Calculated properties

| crystal | symmetry | case | theory | remark | calculated bandgap energy [eV] | observed |
|---|---|---|---|---|---|---|
| 1T-ZrS2 | - | - | revPBE | it relaxed far from the starting structure | 1.3 | band gap 1.82 eV |
| triclinic silver copper ruthenium fluoride (AgCu2RuF8) | P-1 | - | HSE06 | - | 2.1 | - |
| CsFeAlH6 | P312 | - | HSE06 | - | 3.0 | - |
| tetragonal CoNa5SeO2 | P4/mmm | - | HSE06 | - | 2.2 | - |
| α-cristobalite SiO2 | P41212 | - | HSE06 | - | 7.4 | SiO2 (phase not stated): band gap 9.0 eV (300 K) |
| NaAuScTe3 | Cmcm | - | r²SCAN+rVV10 | - | 0.0 | - |
| rhombohedral Ag2TeBr6 | R-3 | - | HSE06 | - | 2.9 | - |
| PbxMg1−xS (x = 0.491) | Fm-3m | substitutionally disordered alloy | HSE06 | - | 2.0 | - |
| hexagonal lanthanum uranium chloride (LaUCl6) | P-6 | - | HSE06 | - | 3.1 | - |
| orthorhombic titanium sulfide (TiS) | Pnma | - | r2SCAN | - | 0.0 | - |